Simulation summary

r2SCAN + spin-orbit coupling predicts that free holes in Ca2ZnO3 (calcium zinc oxide) (space group Cmc21) has a highest power factor over relaxation time (300 K) of 32 ×10¹⁰ W/(m K² s), a highest power factor over relaxation time (600 K) of 40 ×10¹⁰ W/(m K² s) and a highest power factor over relaxation time (900 K) of 45 ×10¹⁰ W/(m K² s).
r2SCAN + spin-orbit coupling predicts that free holes in Si2BP (space group I-42d) (remark: The undoped crystal's own electrons and holes change the coefficient by 10 μV/K or more up to 10¹⁸ per cm³ at 600 K and up to 10¹⁹ at 900 K, and the second set's often at heavier doping and lower temperature too. Those values hang on the gap, and on giving electrons and holes the same relaxation time. r2SCAN usually makes a gap too narrow. HSE06 gives these bands a gap of 0.93 eV) has a highest power factor over relaxation time (with a coefficient of at least 100 microvolt per K, 300 K) of 13 ×10¹⁰ W/(m K² s).
r2SCAN + spin-orbit coupling predicts that mobile electrons in HgZnTe2 (mercury zinc telluride) (space group P-4m2) (remark: The undoped crystal's own electrons and holes change the coefficient by 10 μV/K or more up to 10¹⁸ per cm³ at 900 K, and the second set's often at heavier doping and lower temperature too. Those values hang on the gap, and on giving electrons and holes the same relaxation time. r2SCAN usually makes a gap too narrow. HSE06 gives these bands a gap of 0.67 eV) has a highest power factor over relaxation time (with a coefficient of at least 100 microvolt per K, 600 K) of 2.1 ×10¹⁰ W/(m K² s) and a highest power factor over relaxation time (with a coefficient of at least 100 microvolt per K, 900 K) of 5.6 ×10¹⁰ W/(m K² s).
r2SCAN + spin-orbit coupling gives electrons in Ba(N3)2 (space group P21/m) a highest power factor over relaxation time (300 K) of 6.0 ×10¹⁰ W/(m K² s), a highest power factor over relaxation time (600 K) of 12 ×10¹⁰ W/(m K² s) and a highest power factor over relaxation time (900 K) of 20 ×10¹⁰ W/(m K² s).
HSE06 + spin-orbit coupling gives free holes in ZrTi2Ni9 intermetallic (space group R-3m) a highest power factor over relaxation time (300 K) of 0.29 ×10¹⁰ W/(m K² s), a highest power factor over relaxation time (600 K) of 4.5 ×10¹⁰ W/(m K² s) and a highest power factor over relaxation time (900 K) of 12 ×10¹⁰ W/(m K² s).
HSE06 + spin-orbit coupling gives electrons in Ca2NF (space group Fd-3m) a highest power factor over relaxation time (300 K) of 2.7 ×10¹⁰ W/(m K² s), a highest power factor over relaxation time (600 K) of 7.4 ×10¹⁰ W/(m K² s) and a highest power factor over relaxation time (900 K) of 18 ×10¹⁰ W/(m K² s).
r2SCAN + spin-orbit coupling gives mobile electrons in scheelite-type calcium selenate a highest power factor over relaxation time (with a coefficient of at least 100 microvolt per K, 900 K) of 15 ×10¹⁰ W/(m K² s).
r2SCAN + spin-orbit coupling predicts that mobile electrons in CsK2PdF5 (cesium potassium palladium fluoride) (space group P4/mbm) (remark: The electrons are so heavy that they may hop rather than move in bands, which the calculation assumes) has a highest power factor over relaxation time (300 K) of 4.7 ×10¹⁰ W/(m K² s), a highest power factor over relaxation time (600 K) of 2.8 ×10¹⁰ W/(m K² s) and a highest power factor over relaxation time (900 K) of 2.0 ×10¹⁰ W/(m K² s).
r2SCAN + spin-orbit coupling gives free holes in Ga3AlSb4 (gallium aluminum antimonide) (space group P-43m) (remark: The undoped crystal's own electrons and holes change the coefficient by 10 μV/K or more up to 10¹⁸ per cm³ at 600 K and up to 10¹⁹ at 900 K, and the second set's often at heavier doping and lower temperature too. Those values, of which some even have their sign reversed, hang on the gap, and on giving electrons and holes the same relaxation time. r2SCAN usually makes a gap too narrow. HSE06 gives these bands a gap of 0.83 eV) a highest power factor over relaxation time (300 K) of 4.4 ×10¹⁰ W/(m K² s), a highest power factor over relaxation time (600 K) of 15 ×10¹⁰ W/(m K² s) and a highest power factor over relaxation time (900 K) of 33 ×10¹⁰ W/(m K² s).
r2SCAN + spin-orbit coupling gives free holes in lutetium orthovanadate (space group Cmcm) a highest power factor over relaxation time (300 K) of 27 ×10¹⁰ W/(m K² s), a highest power factor over relaxation time (600 K) of 38 ×10¹⁰ W/(m K² s) and a highest power factor over relaxation time (900 K) of 37 ×10¹⁰ W/(m K² s).
r2SCAN + spin-orbit coupling gives holes in HfSeS (space group P3m1) (remark: The undoped crystal's own electrons and holes change the coefficient by 10 μV/K or more up to 10¹⁸ per cm³ at 900 K, and the second set's often at heavier doping and lower temperature too. Those values hang on the gap, and on giving electrons and holes the same relaxation time. r2SCAN usually makes a gap too narrow. HSE06 gives these bands a gap of 1.28 eV) a highest power factor over relaxation time (300 K) of 7.2 ×10¹⁰ W/(m K² s), a highest power factor over relaxation time (600 K) of 22 ×10¹⁰ W/(m K² s) and a highest power factor over relaxation time (900 K) of 43 ×10¹⁰ W/(m K² s).
HSE06 + spin-orbit coupling predicts that free holes in breyite (calcium metasilicate) (space group P-1) has a highest power factor over relaxation time (300 K) of 15 ×10¹⁰ W/(m K² s), a highest power factor over relaxation time (600 K) of 15 ×10¹⁰ W/(m K² s) and a highest power factor over relaxation time (900 K) of 14 ×10¹⁰ W/(m K² s).